DFT results

* monoclinic C20H12Cl4N2 (P2_1/c): r2SCAN+rVV10 electron effective mass mn* (density of states) 3.5 m_e, effective density of states in the conduction band at 300 K 1.7e+20 cm⁻³, energy of the next conduction band above the lowest one 0.00 eV, effective mass (holes) 5.4 m_e, density-of-states mass md* for holes 6.5 m_e, valence band effective density of states Nv at 300 K 4.1e+20 cm⁻³
* rhombohedral lanthanum aluminium oxide (R-3c), P hopping between interstitial positions, singly negative: DFT (r2SCAN) (remark: r2SCAN's barrier changed by -0.32 eV from the smaller supercell to the larger, so it may not be converged in the cell's size) E_mig for 3D diffusion 1.15 eV
* rhombohedral Ga4CdAs4S (R3m), Vac_Ga center, site 3a at 0 0 0.6: hybrid DFT (HSE06) trap level Et − Ev (3−/2−) 0.92 eV, trap depth Ec − Et (3−/2−) 0.32 eV
* monoclinic ThCN (C2/m): r2SCAN with spin–orbit coupling thermopower of the undoped material at 900 K assuming DOS-proportional scattering 474 μV/K
* orthorhombic Zn4Ca3Ge4 (Immm): DFT (r2SCAN) avg. imaginary dielectric constant from band-to-band transitions (800–2500 nm) 15.5, average 700–1350 nm optical absorption per particle volume for a small spherical nanoparticle in water 3.3 μm² per μm³, average 400–700 nm optical absorption per particle volume for a small spherical nanoparticle in water 8.5 μm² per μm³
* triclinic Ag2CaF6 (P-1): r2SCAN+rVV10 ⟨q_Bader⟩(Ag) 1.28 e, ⟨q_Bader⟩(Ca) 1.70 e, ⟨q_Bader⟩(F) -0.71 e
* monoclinic C6H9N3OS (P2_1/c): r2SCAN+rVV10 shifted to the HSE06 gap index of refraction at 589 nm along a principal axis tilted 40° from a 1.75, index of refraction along b at a wavelength of 589 nm 1.84, refractive index n for 589 nm light polarised at 18° to the c axis 2.03
* tetragonal In4TiSc3 (P4/mmm): DFT (r2SCAN) ⟨q_Bader⟩(Sc) 1.22 e, ⟨q_Bader⟩(Ti) 0.95 e, ⟨q_Bader⟩(In) -1.15 e